Nb6WGa in Pm-3; r2SCAN; permittivity at 633 nm (ε1) -6.9; permittivity at 633 nm (ε2) 28
SrLaAgSi3 in No. 69; r2SCAN; permittivity at 633 nm (ε1) 11; permittivity at 633 nm (ε2) 11
ScZr2Al in No. 123; r2SCAN; permittivity at 633 nm (ε1) -7.8; permittivity at 633 nm (ε2) 24
CaLaPdPt in No. 38; r2SCAN; permittivity at 633 nm (ε1) 2.6; permittivity at 633 nm (ε2) 13
NbAuZnAl in No. 47; r2SCAN; permittivity at 633 nm (ε1) 5.3; permittivity at 633 nm (ε2) 14
LaPd8Pt4 in I4/mmm; r2SCAN; permittivity at 633 nm (ε1) -7.5; permittivity at 633 nm (ε2) 19
LaRu2Al10 in Cmcm; r2SCAN; permittivity at 633 nm (ε1) 11; permittivity at 633 nm (ε2) 37
Zr5GaSi3 in No. 193; r2SCAN; permittivity at 633 nm (ε1) 5.0; permittivity at 633 nm (ε2) 20
NaHg6Tl in No. 123; r2SCAN; permittivity at 633 nm (ε1) 0.48; permittivity at 633 nm (ε2) 13
FeRh5Pd2 in No. 139; r2SCAN; permittivity at 633 nm (ε1) -27; permittivity at 633 nm (ε2) 31
Sc3NbO in Pm-3m; r2SCAN; permittivity at 633 nm (ε1) 0.78; permittivity at 633 nm (ε2) 17
TiS in No. 187; r2SCAN; permittivity at 633 nm (ε1) 6.9; permittivity at 633 nm (ε2) 17